DFT results

r²SCAN+rVV10 run on monoclinic PdTeSe (Cc, no. 9) finished: cell volume (12 atoms) = 270.7 Å³, volume per atom = 22.56 Å³
PBEsol run on InSbTe2 (C2/m) finished: unit cell volume (Z = 2) = 245.6 Å³
WC run on cubic Li3Au (Fm-3m, no. 225) finished: unit-cell volume = 240.5 Å³, number of atoms in the cell = 16
PBE run on monoclinic Co3PtTe4 (P2/m, no. 10) finished: volume of the unit cell = 151.0 Å³, number of formula units Z = 1